First-principles data

FeRhCu intermetallic in P4/nmm was studied in DFT (LDA), where its magnetic moment equals 0.73 Bohr magnetons per atom. Co3Al2Sn2 intermetallic in Immm was studied in DFT-r2SCAN, where its magnetic moment equals 0.22 Bohr magnetons per atom. Within r2SCAN+rVV10, C14H28Eu2N4O24 in P-1 is found to have a magnetic moment of 0.00 Bohr magnetons per atom. EuPd5 intermetallic in P6/mmm was studied in PBEsol+SOC, where its magnetic moment equals 1.07 Bohr magnetons per atom. Within DFT-r2SCAN, the yttrium tantalum oxide Y3TaO7 in C2221 is found to have a magnetic moment of 0.00 Bohr magnetons per atom. Within r2SCAN+U, the copper mercury platinum oxide CuHgPtO4 in Imma is found to have a magnetic moment of 0.00 Bohr magnetons per atom. Within r2SCAN+U, the sodium gallium chromium oxide Na3GaCr2O6 in C2/m is found to have a magnetic moment of 0.00 Bohr magnetons per atom. SrThV2O8 in P21/c was studied in r2SCAN+U, where its magnetic moment equals 0.00 Bohr magnetons per atom. Within r2SCAN+rVV10, YBi3(AsO4)4 in P-4 is found to have a magnetic moment of 0.00 Bohr magnetons per atom. Within DFT-r2SCAN, Y6AgAl2 intermetallic in Immm is found to have a magnetic moment of 0.09 Bohr magnetons per atom. wurtzite-derived Mg2N3Sb was studied in rev-vdW-DF2, where its magnetic moment equals 0.00 Bohr magnetons per atom. Within DFT-r2SCAN, MgAlBO4 in P1 is found to have a magnetic moment of 0.00 Bohr magnetons per atom.